According to r2SCAN, Al2 Pd3 Sr1 [Cmcm] has a volume of 19.5 Å3/atom.
At the r2SCAN+SOC level, Au1 Cu1 Si2 Sr1 [I-4m2] shows a volume of 18.5 Å3/atom.
According to r2SCAN, UMn2Si2 [I4/mmm] has a ρλ product along the least favorable axis of 46.9 ×10⁻¹⁶ Ω m².
According to r2SCAN, Li2PaPd5 [I4/mmm] has a minimum Li–Pd interatomic distance of 2.61 Å, a minimum Pa–Pd interatomic distance of 2.85 Å and a Pd–Pd nearest-neighbor distance of 2.85 Å.
According to r2SCAN, ordered Sr0.25Ca0.75S [Cmmm] has an averaged Sr self-IFC of 104 N/m, an averaged Ca self-IFC of 82 N/m and an averaged S self-IFC of 89 N/m.
At the r2SCAN level, Mo1 V4 [R-3m] shows a net magnetic moment μ of 0.00 Bohr magnetons per atom.
At the r2SCAN+rVV10 level, C14H14Zr [Cc] shows an occupation n_4d per Zr atom of 2.6, a Zr 4d-band center vs. VBM (occupied states) of -2.09 eV, an occupation n_2p per C atom of 3.1, a C 2p-band center vs. VBM (occupied states) of -5.24 eV, an occupation n_1s per H atom of 0.7 and a H 1s-band center vs. VBM (occupied states) of -6.52 eV.
At the HSE06+SOC level, In0.0625Ga0.9375N/Al0.125Ga0.875N, pseudomorphic on GaN(0001) shows a CBO (Al0.125Ga0.875N − In0.0625Ga0.9375N) of 0.320 eV, a theoretical band gap of In0.0625Ga0.9375N of 2.96 eV and a theoretical band gap of Al0.125Ga0.875N of 3.47 eV.
At the PET-OMAD-S+D3(BJ) (machine-learned potential) level, an ultrathin sheet of Ca1 O4 Sb2 [C2/m] (2-layer slab) shows a cleavage energy Ecl of 0.58 J m-2.
At the HSE06 level, Nb1 O6 Rh1 Sr2 [R-3] shows a theoretical electronic band gap of 2.90 eV.
According to r2SCAN, Cr8 Cu3 Ni1 S16 [R3m] has a log-log slope of magnetic moment versus volume of 0.64 and a bulk modulus (K) of 95.7 GPa.
According to PBEsol, MgSc3Ag2 [P4/mmm] (on the lattice of MgSc3Pd2) has an electronic DOS in a window of about ±0.2 eV centered on the Fermi energy of 0.986 states/eV per atom.
At the r2SCAN+rVV10 level, Cl6 La1 Na1 Pb1 [P-31c] shows an occupation n_6s per Pb atom of 2.0, a Pb 6s-band center vs. VBM (occupied states) of -5.76 eV, an occupation n_6p per Pb atom of 1.2, an occupation n_5d per La atom of 1.5, an occupation n_4f per La atom of 0.2 and a La 4f-band center vs. VBM (occupied states) of -1.30 eV.
At the r2SCAN level, Hf2 Zr7 [P-62m] shows an a-axis length of 8.735 Å and a c of 3.147 Å.
At the r2SCAN+SOC level, holes in O5 Te1 Zr1 [C2/c] shows an absolute Seebeck coefficient S(T = 600 K) at doping level N = 1e+18 cm⁻³ of 692 uV/K, an absolute Seebeck coefficient S(T = 600 K) at doping level N = 1e+19 cm⁻³ of 494 uV/K, an absolute Seebeck coefficient S(T = 600 K) at doping level N = 1e+20 cm⁻³ of 300 uV/K and an absolute Seebeck coefficient S(T = 600 K) at doping level N = 1e+21 cm⁻³ of 132 uV/K.
At the r2SCAN+U level, Cl4 Mn1 V1 [Imma] shows a paramagnetic Curie temperature θp of -51 K.
According to r2SCAN, a self-trapped hole (STH) in Mg3 N4 W1 [Pmn21] has a polaron stabilization energy of 0.12 eV, an energy level above the valence band maximum of 0.60 eV and a strain energy of the distorted lattice of 0.48 eV.
At the r2SCAN level, C1 P3 Sc8 Te3 [R-3m] shows a DOS at EF of 0.78 per eV per atom.
According to r2SCAN, rhodium triarsenide (RhAs3) [Im-3] has a single-crystal elastic constant C11 of 249 GPa, a single-crystal elastic constant C12 of 67.9 GPa and a single-crystal elastic constant C44 of 79.9 GPa.
According to HSE06, Ca5Ge2N6 [C2/c] has a theoretical direct band gap of 3.36 eV and a theoretical band gap including spin-orbit coupling of 3.19 eV.
At the r2SCAN+rVV10 level, Ca2 Cd1 Sb2 [Cmc21] shows an EFG tensor eigenvalue Vzz for Cd of 5.30 ×10²¹ V/m² and an electric field gradient asymmetry η at the cadmium nucleus of 0.44.
At the r2SCAN+rVV10 level, a-Sn-Ga-Zn-O (cation ratio Sn:Ga:Zn = 46:35:19) (remark: a learned potential made the glass) shows a density of 6.07 g/cm^3.
At the r2SCAN+SOC level, Ni2 Sn1 Ti2 [P42/mnm] shows an electronic DOS in a window of about ±0.4 eV centered on the Fermi energy of 0.534 states/eV per atom.
According to r2SCAN, K1 Li6 O6 Pt1 [R-3m] has a net magnetic moment μ of 0.07 Bohr magnetons per atom.
At the r2SCAN level, Gd2 O7 Pb2 [Fd-3m] shows a net magnetic moment μ of 0.00 Bohr magnetons per atom.
According to r2SCAN, Bi3 In4 S10 [P-1] has an occupation n_3p per S atom of 4.7 and a S 3p-band center vs. VBM (occupied states) of -2.55 eV.
According to r2SCAN, Ag1 Pd2 Rh3 Se8 [R3m] has a spectral reflectance R(λ) at 450 nm of 47 %, a spectral reflectance R(λ) at 550 nm of 47 %, a spectral reflectance R(λ) at 633 nm of 44 % and a spectral reflectance R(λ) at 650 nm of 44 %.
According to r2SCAN, Ag1 Cu3 Y4 [Pmmm] has a plasma frequency ωp of 4.98 eV, a root mean square (RMS) electron velocity on the Fermi surface of 6.16 ×10⁵ m/s, an electrical resistivity times electron MFP of 12.5 ×10⁻¹⁶ Ω m², a lowest plasma frequency ωp of 4.86 eV, a maximum plasma frequency of 5.06 eV and a resistivity scaling figure of merit ρλ for the best axis of 11.8 ×10⁻¹⁶ Ω m².
At the r2SCAN+rVV10 level, Br9 Cs5 Nb2 S4 [Immm] shows an electron effective mass m* of 5.40 mₑ.
According to r2SCAN, As1 O5 Sc1 Sr1 [C2/c] has a root-mean-square displacement of strontium atoms along a at 298 K of 0.110 Å, a r.m.s. amplitude of vibration of strontium parallel to the b axis at 298 K of 0.074 Å, a square root of the c-axis mean-square displacement (MSD) of Sr at 298 K of 0.141 Å, a root-mean-square displacement of scandium atoms along a at 298 K of 0.080 Å, a r.m.s. amplitude of vibration of scandium parallel to the b axis at 298 K of 0.077 Å and a square root of the c-axis mean-square displacement (MSD) of Sc at 298 K of 0.070 Å.
According to r2SCAN, Co1 Cr1 Ga2 Ir2 Ti2 [P-4m2] has a minimum Co–Ga interatomic distance of 2.59 Å, a minimum Ir–Ga interatomic distance of 2.59 Å, a minimum Ti–Co interatomic distance of 2.59 Å, a minimum Ti–Ir interatomic distance of 2.59 Å and a minimum Ti–Cr interatomic distance of 2.65 Å.
According to r2SCAN+U, scaled to measurement, triclinic CaSi2O5 has a r2SCAN+U-derived photon energy of Mn(II) emission of 2.27 eV.